DFT results

r2SCAN meta-GGA run on Eu5Re2O12 (space group C2/m), 151Eu Mössbauer spectrum finished: mean isomer shift against EuF3 = -2.4 mm/s